formula, space group, case, method, theoretical band gap [eV]
Tl2Se5, -, "film, in (010) orientation,, ~12 Å thick, outermost Se replaced by Te", HISS+SOC, 0.8
Y2Cu2Ga, Immm, -, DFT (r2SCAN), 0.0
CuSnAsTe, R3m, -, LAK, 0.0
In3Ga2P3Sb2, R3m, +3% uniaxial strain parallel to [1-100], r²SCAN+D3(BJ)+SOC, 0.0
K3AcNp2S6, C2/m, -, hybrid DFT (HSE06), 1.7
La9Cr2Ti4N18, C2/m, -, DFT (r2SCAN), 0.0
Y2N, R-3m, -, DFT (r2SCAN), 0.0
YTa3Se6, P6_322, -, DFT (r2SCAN), 0.6
CsInBiSb3, Pnma, -, hybrid DFT (HSE06), 0.7
Al6CON4, P2_1, -, HSEsol, 5.0
TlGe2VBr8, P-3, -, hybrid DFT (HSE06), 2.2
Rb3MoH7, Fmm2, -, hybrid DFT (HSE06), 3.2
W2OF8, C2/m, "biaxial ε∥ = +2.4%, (001) plane", HISS, 1.6
C12H16BN6NaS3, P-1, -, hybrid DFT (HSE06), 4.2
Sc4Tl3InSe8, R-3m, -, r²SCANh+SOC, 0.9
BaLa2ZnS5, I4/mcm, -, r²SCAN+rVV10, 1.8